Simulation summary

We ran a learned potential, harmonic, at constant volume, on a structure that the potential relaxed and DFT didn't on KSrTaO₄ (I4mm, tetragonal) and found that its lattice specific heat Cv at 298 K (harmonic phonons, ML potential) is 142.8 J/(mol K).